Simulation summary

With r2SCAN+rVV10, we obtain for tetragonal ZrMnP₂S (I4/mmm, no. 139) a volume of the conventional unit cell (20 atoms) of 324.0 Å³.
Calculations on tetragonal Hf₆CuAuAl₄ (I4/mmm, no. 139) with r2SCAN yield a cell volume V (Z = 2) of 439.0 Å³ and a volume per atom of 18.29 Å³.
Calculations on monoclinic W₅S₇Se₃ (Cm, no. 8) with r2SCAN+D3(BJ) yield a cell volume of 563.7 Å³, a number of formula units Z of 2 and a volume per atom of 18.79 Å³.
Calculations on tetragonal BaTiO₃ with PET-OMat-S (machine-learned potential) yield a volume of the unit cell (5 atoms) of 67.65 Å³.
With r2SCAN+rVV10, we obtain for cubic WRh₇ (Fm-3m, no. 225) a volume of the conventional unit cell of 442.3 Å³, a number of atoms in the cell of 32 and a volume per atom of 13.82 Å³.
With PET-OMAD-S (machine-learned potential), we obtain for pyrite-type PtP₂ a cell volume V of 184.7 Å³ and a number of atoms in the cell of 12.
With r2SCAN, we obtain for monoclinic Mg₂Pd₄Zn₃ (C2/m, no. 12) a cell volume V (18 atoms) of 265.0 Å³ and a volume per atom of 14.72 Å³.
Calculations on Al2Mo3W2 (R-3m) with HSEsol yield a unit-cell volume (hexagonal axes, Z = 3) of 319.1 Å³.
With PBEsol, we obtain for CdZnTiSe4 (I-4) a volume of the unit cell (Z = 2) of 352.2 Å³.
Calculations on tetragonal NiO (P4₂/mmc, no. 131) with MACE-MPA-0 (machine-learned potential) yield a volume of the unit cell of 44.02 Å³ and a number of formula units Z of 2.
With PBEsol, we obtain for Na2In2S3Te (C2) a volume of the conventional unit cell of 454.0 Å³ and a number of atoms in the cell of 16.
Calculations on tetragonal Ru₇Ir (I4/mmm, no. 139) with PBEsol yield a unit-cell volume (Z = 2) of 215.2 Å³.